DFT results

Ti4CuN2 [Cmcm] by r2SCAN → interband ε2 (3 eV) 13, interband ε2 (5 eV) 8.2
C2H6Zn [P2_1/c, #14] by PBEsol+D3(BJ) → volume 8.6 Å³ per atom
CuCrSe2 [R3m] by HSE06, on the structure from r2SCAN+rVV10 → electronic permittivity in HSE06 10.77
Fe3Mn2Li5O10 [P-1, #2] by r2SCAN+U → shear modulus 76 GPa, Young's modulus 191 GPa
FeYF5 [C2/c, #15] by r2SCAN+U → energy above hull 62 meV/atom, density 3.78 g/cm³
Au2SrSiS4 [I222, #23] by r2SCAN+rVV10 → nearest neighbours (Si–S) 2.15 Å, nearest neighbours (Au–S) 2.33 Å, nearest neighbours (Sr–S) 3.03 Å
AuHI [Fmmm] by r2SCAN+rVV10 → calculated least direct gap with spin-orbit coupling 2.42 eV
cubic Ti3Zn2O8, O_i, in the growth that favours it most by r2SCAN with HSE06 band edges → formation energy with Fermi level in mid gap 2.58 eV
diamond cubic elemental silicon [Fd-3m, #227], B_Si-C_i pair by r2SCAN → binding energy (positive if they attract) (B_Si(-1) + C_i(+1) → B_Si–C_i(0)) 1.79 eV, binding energy (positive if they attract) (B_Si(-1) + C_i(0) → B_Si–C_i(-1)) 1.08 eV
CoZnF6 [R-3, #148] by r2SCAN+U → elastic constant (C15) -7.9 GPa
Zn5Ba2Si3 [P4mm, #99] by r2SCAN → mean Bader basin volume (Ba) 24.8 Å³, mean Bader basin volume (Zn) 17.7 Å³, mean Bader basin volume (Si) 23.0 Å³
V2NbTaO6 [R3, #146] by r2SCAN+U and HSE06 → largest longitudinal e 0.63 C/m², largest longitudinal d 3.1 pC/N, largest shear d 6.0 pC/N, size of hydrostatic d 1.4 pC/N, largest longitudinal g 18.4 mV m/N, largest thickness coupling k2 0.7 %
calcium dioxide [Pna2_1, #33] by r2SCAN (remark: signs depend on the cell's orientation) → electrons' part of the Pockels coefficient (r33) -2.08 pm/V, electrons' part of the Pockels coefficient (r23) -0.52 pm/V, electrons' part of the Pockels coefficient (r13) -0.59 pm/V, electrons' part of the Pockels coefficient (r42) -0.48 pm/V, electrons' part of the Pockels coefficient (r51) -0.55 pm/V
AgZr4Mg [P4/mmm, #123] by BEEF-vdW → volume 22.5 Å³ per atom
ZnSrOSe [P6_3mc, #186] by r2SCAN → highest mode slope 6.5 cm-1/GPa, highest mode Gruneisen parameter 0.67, least Gruneisen parameter of modes from 50 cm-1 0.1, bulk modulus 62 GPa
AlGa2BN4 [P-42m, #111], In_B, 1 in 4 by PET-OMAD-S (machine-learned potential) → substitution energy 1.54 eV
Au2BaO4 [I4_1/a, #88], V_Au by r2SCAN with HSE06 band edges → emission width at 300 K (hole capture at charge -1) 0.33 eV
AlMoSi [P3_212, #153], on the lattice of TaAlSi by HSE06 → density of states within about 0.2 eV of the Fermi level 0.460 states/eV per atom
AlNi4Si3 [R3, #146], start: r²SCAN by G₀W₀@r2SCAN → lifetime of electrons at 2 eV by G0W0 9.1 fs, inelastic mean free path of electrons at 2 eV by G0W0 6.2 nm, lifetime of holes at 2 eV by G0W0 11.0 fs, inelastic mean free path of holes at 2 eV by G0W0 1.3 nm, inelastic mean free path of electrons at 5 eV by G0W0 2.2 nm
Sn2PbCaTe4 [Imma, #74], Imma order with 62% unlike pairs by PBEsol (remark: doubtful: the gap is so narrow that the bands may be inverted) → hole mass (harmonic mean over directions) 0.041 m_e
Ta3Te2Se4 [P-6m2, #187] by r2SCAN+rVV10 → states at the Fermi level per eV per atom of its element (Ta 5d) 0.98, states at the Fermi level per eV per atom of its element (Te 5s) 0.007, states at the Fermi level per eV per atom of its element (Te 5p) 0.28, states at the Fermi level per eV per atom of its element (Se 4p) 0.12
TeO2 (101) (P4_12_12) deposited on Ag (111) (Fm-3m) by r2SCAN+rVV10 (remark: an idealized interface; this method failed its lab check) → inverse interface capacitance with relaxed ions -1.0 m²/F, added equivalent oxide thickness with relaxed ions -0.3 Å
ZnMnLa2As2O2 [P-4m2, #115], at 300 K by r2SCAN → cubic forces at classical thermal displacements percent of harmonic 17, four phonon percent of heat carrying phonons scattering 6, tunnelling percent of conductivity 1
Hg3Rb2Te4 [Pbcn, #60], inner-shell 3d electrons of Te atoms, reference: NiTe2, in space group 164 by r2SCAN → binding energy from the valence band top 571.78 eV, binding energy shift -0.84 eV, initial state part of the shift -1.60 eV, screening part of the shift 0.76 eV